Computed values

Formula & Space group & Case & Method & γ [mJ/(mol K²)] \\
\hline
Co4Ni5 & I4/mmm & - & PBEsol+DMFT & 212.31 \\
HfFeNiSi2 & I-4m2 & (100)-oriented surface, 3.7 Å thick & PBEsol+DMFT & 13.590 \\
TiMoTaSe6 & P3m1 & - & PBEsol+DMFT & 10.278 \\
SrFeB & P4/nmm & (100)-oriented surface, 9.2 Å thick & PBEsol+DMFT & 11.643 \\